Calculated properties

- WFe4Pd [F-43m]: r2SCAN magnetic moment 1.41 μB/atom
- CaUF6 [Fm-3m]: r2SCAN+U magnetic moment 0.25 μB/atom
- ordered Ga1.5Al0.5Se3 [C2/m, #12]: r2SCAN+rVV10 magnetic moment 0.00 μB/atom
- Co3CuAl2 [P4mm], +3% biaxial strain in the (001) plane: AM05 magnetic moment 0.41 μB/atom
- La3Ag2Ga [P4/mmm]: r2SCAN magnetic moment 0.06 μB/atom
- Li3Ce3InS8 [R-3m]: r2SCAN magnetic moment 0.00 μB/atom
- ZrTi2O [Cmmm]: r2SCAN magnetic moment 0.00 μB/atom
- Co2PtNiAl2 [P-4m2, #115]: HSE06 (remark: doubtful) magnetic moment 0.57 μB/atom
- Mg(XeF2)2(AsF6)2 [Pbam]: r2SCAN+rVV10 magnetic moment 0.00 μB/atom
- Sc4HfSiO4(AsO4)4 [Imma, #74]: r2SCAN magnetic moment 0.00 μB/atom
- Sr2Ca2CuCo3O12 [Pm]: r2SCAN+U magnetic moment 0.38 μB/atom
- Ru3Al2Co7 [P3m1]: r2SCAN magnetic moment 0.92 μB/atom